## Ir(111) coating on Hf-terminated orthorhombic perovskite-type SrHfO3(101)
r2SCAN+rVV10 with HSE06 band edges results
Schottky barrier Φ_n: 3.14 eV

## BeCu on Ga2AsP(110)
r2SCAN with HSE06 band edges results
remark: this method failed its lab check
Schottky barrier Φ_n: 0.99 eV
Schottky barrier Φ_p: 0.81 eV

## Ir(111) coating on monoclinic tungsten trioxide-type WO3(001)
r2SCAN+rVV10 with HSE06 band edges results
Schottky barrier Φ_n: 0.34 eV

## hexagonal MnBi(10-10) contact on rhombohedral Al4C3(0001)
r2SCAN+rVV10 with HSE06 band edges results
remark: this method failed a lab check: a barrier's change between two metals on one substrate
Schottky barrier Φ_n: 1.44 eV
Schottky barrier Φ_p: 0.699 eV

## Li on diamond(111)
r2SCAN with HSE06 band edges results
remark: this method failed its lab check
Schottky barrier Φ_n: 4.00 eV
Schottky barrier Φ_p: 1.30 eV

## orthorhombic Ti3B4(001) contact on cubic CdSe(110), coincidence cell 2
r2SCAN+rVV10 with HSE06 band edges results
remark: this method failed a lab check: a barrier's change between two metals on one substrate
Schottky barrier Φ_n: -0.333 eV
Schottky barrier Φ_p: 1.72 eV

## ZnO(0001)/Hf2Cu interface
r2SCAN with HSE06 band edges results
remark: this method failed its lab check
Schottky barrier Φ_n: -0.05 eV
Schottky barrier Φ_p: 2.55 eV

## cubic V3Sn(100) contact on hexagonal CdS(11-20)
r2SCAN+rVV10 with HSE06 band edges results
remark: this method failed a lab check: a barrier's change between two metals on one substrate
Schottky barrier Φ_n: 0.224 eV
Schottky barrier Φ_p: 1.97 eV

## P-62m TaN(11-20) on P42/mnm MgF2(100)
r2SCAN+rVV10 with HSE06 band edges results
remark: this method failed a lab check: a barrier's change between two metals on one substrate
Schottky barrier Φ_n: 3.37 eV
Schottky barrier Φ_p: 6.26 eV

## CrB on 3C-SiC(001)
r2SCAN with HSE06 band edges results
remark: this method failed its lab check
Schottky barrier Φ_n: 0.48 eV
Schottky barrier Φ_p: 1.75 eV

## Ta(110) coating on matlockite-type LaOBr(001)
r2SCAN+rVV10 with HSE06 band edges results
Schottky barrier Φ_n: 1.24 eV

## Fm-3m Yb(100) on Fm-3m CaS(100)
r2SCAN+rVV10 with HSE06 band edges results
remark: this method failed a lab check: a barrier's change between two metals on one substrate
Schottky barrier Φ_n: 0.211 eV
Schottky barrier Φ_p: 3.18 eV

## AlGaN2(10-10)/ZrMo2 interface
r2SCAN with HSE06 band edges results
remark: this method failed its lab check
Schottky barrier Φ_n: 1.44 eV
Schottky barrier Φ_p: 2.74 eV

## GaN(10-10)/La3Sn7 interface
r2SCAN with HSE06 band edges results
remark: this method failed its lab check
Schottky barrier Φ_n: 1.04 eV
Schottky barrier Φ_p: 2.12 eV

## cubic Fe(100) contact on orthorhombic SrHfO3(010)
r2SCAN+rVV10 with HSE06 band edges results
remark: this method failed a lab check: a barrier's change between two metals on one substrate
Schottky barrier Φ_n: 2.15 eV
Schottky barrier Φ_p: 3.59 eV

## Pt/GaAs junction, Pt(001) on GaAs(001), with Be_Ga at the interface, 1.56×10¹⁴ cm⁻²
DFT-HSE06 results
remark: a nearly equal site gives another shift; a lone dopant may differ; an idealized interface; the same calculation in r2SCAN failed its lab check on Si and Ge
electron SBH: 0.77 eV
p-type Schottky barrier height: 0.58 eV